Calculated properties

We ran r2SCAN with spin–orbit coupling on Ca1 F1 S2 Sn1 (P4/nmm) (remark: The undoped crystal's own electrons and holes change the coefficient by 10 μV/K or more up to 10²¹ per cm³ at 300 K, up to 10²¹ at 600 K and up to 10²¹ at 900 K, and the second set's often at heavier doping and lower temperature too. Those values, of which some even have their sign reversed, hang on the overlap, and on giving electrons and holes the same relaxation time. r2SCAN can close a real gap) and found that its intrinsic a-axis conductivity normalised by the relaxation time τ at room temperature is 530 ×10¹⁸ per Ω m s, its intrinsic a-axis conductivity normalised by the relaxation time τ at 600 K is 530 ×10¹⁸ per Ω m s, its intrinsic a-axis conductivity normalised by the relaxation time τ at 900 K is 530 ×10¹⁸ per Ω m s, its intrinsic c-axis conductivity normalised by the relaxation time τ at room temperature is 0.13 ×10¹⁸ per Ω m s, its intrinsic c-axis conductivity normalised by the relaxation time τ at 600 K is 0.13 ×10¹⁸ per Ω m s and its intrinsic c-axis conductivity normalised by the relaxation time τ at 900 K is 0.14 ×10¹⁸ per Ω m s.
We ran r²SCAN on Ce4 O4 S3 (Pbam) (at T = 300 K) and found that its cubic anharmonicity of the forces at classical thermal amplitudes as a percentage of the harmonic term is 15, its percent of heat-carrying phonon scattering due to four-phonon processes is 5 and its percentage of κ_lat carried by phonon coherences is 12.
We ran r²SCAN on D023 MnPd3 (I4/mmm) and found that its averaged Mn self-IFC is 94 N/m and its averaged Pd self-IFC is 136 N/m.
When a H interstitial (H_i) in As2 Mg1 (I4122) (optimal growth conditions for forming the defect) is calculated with r2SCAN with HSE06 band edges, the formation energy with the Fermi level at midgap is 1.41 eV.
We ran rVV10 on rock-salt calcium oxide (Fm-3m) (ε_biax = -3.6% in the (110) plane) and found that its direction-averaged hole mass m_h (harmonic mean) is 0.849 m_0, its elastic strain energy is 29.08 meV atom⁻¹ and its average in-plane stress (σ_xx + σ_yy)/2 (tensile > 0) is -9.660 GPa.
We ran rev-vdW-DF2 on C1 Nb1 Sn1 V1 (P-3m1) and found that its N(E) within ~0.2 eV of E_F is 0.555 states/eV per atom.
When Rh6 V1 W1 (P-6m2) is calculated with HSE, the N(E) within ~0.2 eV of E_F is 0.467 states/eV per atom.
We ran r²SCAN on Ba20 Bi3 O28 Sc8 (P4/mmm) and found that its density ρ is 5.73 g/cm^3, its energy above the convex hull of competing phases is 7 meV atom⁻¹, its crystal binding energy relative to isolated atoms is 5.70 eV/atom and its density of states at the Fermi energy is 0.06 per eV per atom.
When BiTaO4 (bismuth tantalate) (Cm) is calculated with r2SCAN shifted to the HSE06 gap with spin–orbit coupling, the long-wavelength limit of the optical refractive index n_∞ is 2.16, the ε_∞ is 4.68, the refractive index at 589 nm is 2.23, the long-wavelength birefringence is 0.056, the birefringence at a wavelength of 589 nm is 0.065 and the V_d is 23.
We ran GGA-PBEsol on Bi1 Co1 Ti3 (P21/m) and found that its N(E) within ~0.2 eV of E_F is 1.165 states/eV per atom.
When SiO2 (silica) (C2221) is calculated with r²SCAN (remark: signs depend on the cell's orientation), the second-order non-linear optical coefficient d14 is 0.17 pm/V.
We ran r2SCAN+rVV10 on La3 Rb4 S8 Tl1 (R-3m) and found that its electron band mass is 0.29 m_0.
When beta-silver selenide is calculated with r2SCAN with spin–orbit coupling (remark: The undoped crystal's own electrons and holes change the coefficient by 10 μV/K or more up to 10²⁰ per cm³ at 300 K, up to 10²⁰ at 600 K and up to 10²¹ at 900 K, and the second set's often at heavier doping and lower temperature too. Those values, of which some even have their sign reversed, hang on the overlap, and on giving electrons and holes the same relaxation time. r2SCAN can close a real gap. HSE06 gives these bands no gap), the intrinsic c-axis conductivity normalised by the relaxation time τ at room temperature is 3.5 ×10¹⁸ per Ω m s, the intrinsic c-axis conductivity normalised by the relaxation time τ at 600 K is 5.9 ×10¹⁸ per Ω m s and the intrinsic c-axis conductivity normalised by the relaxation time τ at 900 K is 8.7 ×10¹⁸ per Ω m s.
We ran r2SCAN+U on o-thulium manganite and found that its depth of the opposite-spin VBM below the overall VBM is 1.75 eV and its width of the fully spin-polarized energy window above the CBM is 1.90 eV.
We ran r2SCAN+rVV10 on TlBiHgTe3 (Cmcm) and found that its energy above the convex hull is 21 meV atom⁻¹, its crystal binding energy relative to isolated atoms is 2.46 eV/atom, its density ρ is 8.44 g/cm^3 and its formation energy with SOC is -0.209 eV/atom.
When HgSb2 (P-3m1) is calculated with HSE, the calculated band gap is 0.0 eV.
When Al2 Sr3 Zn3 (Cmcm) is calculated with r²SCAN, the interband ε_2 at 3 eV is 9.4 and the interband ε_2 at 5 eV is 3.6.
When conduction electrons in Dy1 S2 Tl1 (R-3m) is calculated with r2SCAN with spin–orbit coupling, the Seebeck coefficient α for a doping density of 1e+18/cm³ at 900 K is -759 μV K⁻¹, the Seebeck coefficient α for a doping density of 1e+19/cm³ at 900 K is -561 μV K⁻¹, the Seebeck coefficient α for a doping density of 1e+20/cm³ at 900 K is -364 μV K⁻¹ and the Seebeck coefficient α for a doping density of 1e+21/cm³ at 900 K is -179 μV K⁻¹.
We ran rVV10 on S4 Sn3 Te2 (P-3m1) and found that its density ρ is 5.122 g/cm^3, its average nearest-neighbour interatomic distance is 2.740 angstrom, its a-axis lattice constant is 3.863 angstrom, its c is 18.55 angstrom and its mean first-shell distance at the Sn site is 2.668 angstrom.
When As5 Co5 V4 (I-4) is calculated with r²SCAN, the electron occupation of the 3d subshell per vanadium atom is 3.9, the occupied V 3d band centre relative to the VBM is -1.92 eV, the electron occupation of the 3d subshell per cobalt atom is 8.0, the occupied Co 3d band centre relative to the VBM is -1.89 eV, the electron occupation of the 4s subshell per arsenic atom is 1.6 and the occupied As 4s band centre relative to the VBM is -11.60 eV.
When C1 Cl2 F3 I1 (Cmce) (uniaxially strained by +2.4% along [001]) is calculated with rVV10, the direction-averaged hole mass m_h (harmonic mean) is 1.298 m_0, the elastic strain energy is 0.517 meV atom⁻¹ and the axial stress under uniaxial loading (tensile positive) is 0.370 GPa.
When Na2Ti3O7 (sodium trititanate) (P21/m) is calculated with TASK, the calculated E_g,dir^TASK − E_g,fund^TASK is 0.00 eV.
We ran r²SCAN on Cr3 Pt5 (Cmmm) and found that its bulk modulus B_0 is 214 GPa.
When non-crystalline Ga–Ge–Se (16 at.% Ga, 45 at.% Ge and 39 at.% Se) is calculated with r2SCAN+rVV10 (remark: a learned potential made the glass; this method failed its lab check; its conductivities tend to be low), the AF thermal conductivity at 100 K is 0.221 W m-1 K-1, the AF thermal conductivity at 150 K is 0.243 W m-1 K-1, the AF thermal conductivity at 200 K is 0.252 W m-1 K-1, the AF thermal conductivity at 250 K is 0.257 W m-1 K-1, the AF thermal conductivity at 400 K is 0.262 W m-1 K-1 and the AF thermal conductivity at 500 K is 0.264 W m-1 K-1.
We ran r²SCAN on TiS (titanium monosulfide) (P-6m2) and found that its modulus of rigidity (G) is 107 GPa and its Young's modulus of elasticity is 259 GPa.
When zirconium nitride (100)/ruthenium monosilicide (100) is calculated with r2SCAN+rVV10 (remark: this method failed a lab check: work of separation), the ideal work of separation (W_sep) is 3.49 J m⁻².
We ran r²SCAN on Ag1 Ba2 Sr4 (P2/m) and found that its average volume of barium atoms by Bader partitioning is 68.9 Å³, its average volume of strontium atoms by Bader partitioning is 45.0 Å³ and its average volume of silver atoms by Bader partitioning is 60.6 Å³.
We ran r²SCAN on In2 Pt3 (P63/mmc) and found that its average volume of platinum atoms by Bader partitioning is 19.7 Å³ and its average volume of indium atoms by Bader partitioning is 17.5 Å³.
We ran HSE on Cr1 P2 Rb1 S3 Se4 (C2) and found that its calculated E_g^dir is 2.64 eV.
When a random mixed crystal of Ba3Bi0.75Sb0.25N (P63/mmc) is calculated with HSE, the energy gap E_g from the VBM to the CB valley at k ≈ (0, 0, 0.21) is 1.53 eV.
We ran SCAN on Al3 N2 Sc9 (P-3m1) (ε_biax = +3% in the (0001) plane) and found that its N(E) within ~0.4 eV of E_F is 0.801 states/eV per atom.
When B1 K1 O8 S2 (P4/ncc) is calculated with r²SCAN, the energy above the convex hull is 0.0 meV atom⁻¹, the crystal binding energy relative to isolated atoms is 4.78 eV/atom and the density ρ is 2.67 g/cm^3.